DFT results

r²SCAN run on calcium zinc oxide CaZnO2 (#62) finished: Fröhlich coupling constant α for electrons = 1.89, binding energy of the electron polaron = 111 meV, effective mass of the electron polaron = 0.52 mₑ, hole–LO-phonon Fröhlich coupling αh = 4.19, polaron binding energy Ep (holes) = 259 meV, average LO phonon energy = 57 meV
r²SCAN+rVV10 run on BaKAsS3 (#14) finished: Ba quadrupolar coupling constant CQ (absolute value) = 20.8 MHz, highest pure quadrupole resonance frequency of barium = 11.0 MHz, As-site Vzz = -19.2 ×10²¹ V/m², arsenic electric field gradient (EFG) asymmetry parameter = 0.32, As quadrupolar coupling constant CQ (absolute value) = 144 MHz, highest pure quadrupole resonance frequency of arsenic = 73.3 MHz
r²SCAN run on TiSrTeO6 (#163) finished: rate of change of the band gap with pressure = 18.7 meV/GPa, computed band gap volume deformation potential = -1.74 eV, computed slope of the minimum direct gap vs. ln(V/V0) = -1.88 eV, K = 92.8 GPa
r²SCAN+rVV10 run on C13H6CrO5 (#2) finished: Cr-site Vzz = 2.50 ×10²¹ V/m², chromium electric field gradient (EFG) asymmetry parameter = 0.17, Cr quadrupolar coupling constant CQ (absolute value) = 9.06 MHz, highest pure quadrupole resonance frequency of chromium = 4.55 MHz
r²SCAN+D4 run on Bi2O2BrI, 2D sheet (remark: doubtful) finished: electron affinity (EA) = 4.8 eV
LDA run on S (#20) finished: computed band gap Eg = 1.7 eV; vs observed: S (orthorhombic, Fddd): band gap = 2.6 eV
HSE06 run on K2IrF6 (P-3m1) finished: computed Eg^dir = 2.16 eV
r²SCAN+U run on Fe4Mn4CaSr7O24 (#160) finished: NN Fe–O separation = 1.88 Å, NN Mn–O separation = 1.90 Å, NN Ca–O separation = 2.63 Å, NN Sr–O separation = 2.69 Å
HSE06 run on LaNi2Al3 intermetallic (#191), neutral vacant Ni site, supercell size: 54 atoms, reference: pure elements (remark: doubtful: it includes the strain energy of another functional's geometry) finished: formation energy E_f = 1.4 eV
PBEsol run on LiAsF6 (R-3) finished: C33 = 52.32 GPa, C44 = 18.85 GPa, VRH Poisson's ratio = 0.125, longitudinal wave speed cL in a polycrystal = 3.377 km/s, transverse wave speed cT in a polycrystalline solid = 2.211 km/s, θD from the mean sound velocity = 312.9 K
r²SCAN+U run on calcium manganese iron oxide Ca3MnFe2O8 (#4) finished: distance to the convex hull = 0.0 meV/atom, mass density = 4.22 g/cm3
r²SCAN+rVV10 run on rock-salt ThAs (100), outermost layer ThAs, subsurface ThAs finished: displacement of surface thorium atoms away from the middle of the slab = -0.16 Å, displacement of surface arsenic atoms away from the middle of the slab = 0.15 Å
HSE06 + SOC run on Si1−xGex (x = 0.46875)/Si1−xSnx (x = 0.03125) heterojunction, (001) orientation, at the in-plane lattice constant of Si finished: CBO (Si0.96875Sn0.03125 relative to Si0.53125Ge0.46875) = -0.177 eV, VBO (Si0.53125Ge0.46875 relative to Si0.96875Sn0.03125) = 0.349 eV, computed band gap of Si0.53125Ge0.46875 = 0.799 eV, computed band gap of Si0.96875Sn0.03125 = 0.971 eV
r²SCAN run on Zr2Fe2Ir2GaAl (P-4m2) finished: 400–700 nm absorption cross section per volume of a sphere in water in the small-particle limit = 9.2 μm²/μm³, 700–1350 nm absorption cross section per volume of a sphere in water in the small-particle limit = 6.0 μm²/μm³
r²SCAN run on HoOCl (#129) finished: valence-band hole effective mass within the ab plane = 1.3 mₑ, mh* along c = 2.9 mₑ
r²SCAN+U run on Cs2VOF4·H2O (#15) finished: H quadrupolar coupling constant CQ (absolute value) = 0.238 MHz, highest pure quadrupole resonance frequency of hydrogen = 0.187 MHz
r²SCAN+rVV10 run on rubidium ytterbium sulfide RbYbS2 (#166), (10-11) surface plane, outermost layer a half-occupied layer of Rb, subsurface S finished: displacement of surface rubidium atoms away from the middle of the slab = 0.23 Å
r²SCAN run on barium copper indium germanide Ba2Cu4InGe3 (#115) finished: Im ε_inter at ħω = 3 eV = 10, Im ε_inter at ħω = 5 eV = 6.5
r²SCAN run on SrCoGa4 (Pmma) finished: Sr-site Vzz = -3.40 ×10²¹ V/m², strontium electric field gradient (EFG) asymmetry parameter = 0.80, Sr quadrupolar coupling constant CQ (absolute value) = 25.1 MHz, highest pure quadrupole resonance frequency of strontium = 3.96 MHz, Co-site Vzz = -0.75 ×10²¹ V/m², cobalt electric field gradient (EFG) asymmetry parameter = 0.38
r²SCAN+rVV10 run on Rb2TeBr4F2 (C2/m) finished: number of 4p electrons per rubidium atom in filled states = 6.0, VBM-referenced center of mass of the occupied Rb 4p partial DOS = -9.61 eV, number of 5s electrons per tellurium atom in filled states = 1.9, VBM-referenced center of mass of the occupied Te 5s partial DOS = -9.79 eV, number of 5p electrons per tellurium atom in filled states = 2.0, VBM-referenced center of mass of the occupied Te 5p partial DOS = -4.94 eV
r²SCAN run on Cu3NbTe2S2 (Cmm2), at 300 K finished: phonon thermal conductivity in the a direction inside one 100 nm grain = 3.0 W/m·K, lattice thermal conductivity along the b axis within a single 100 nm grain = 3.0 W/m·K, c-axis κph within one 100 nm crystallite = 2.6 W/m·K
r²SCAN shifted to the HSE06 gap run on Bi4NiS7 (C2/m) finished: computed absorption onset energy minus bandgap = 0.13 eV, threshold energy for direct absorption of 10 per micrometer = 2.36 eV, direct absorption coefficient at 589 nm = 4.2 per μm, η_max of an ideal 0.5 μm thick solar cell (direct transitions only) = 22.6 %
r²SCAN run on Mg3RhSn intermetallic (#63) finished: average Bader volume of Mg = 7.0 Å^3, average Bader volume of Rh = 39.7 Å^3, average Bader volume of Sn = 36.7 Å^3
r²SCAN run on RbCuNpS3 (Cmcm) finished: rigidity modulus = 22.6 GPa, Young's modulus of elasticity = 56.0 GPa, Poisson's ratio σ = 0.24, mass density = 5.33 g/cm3, K = 32.5 GPa, universal anisotropy = 2.1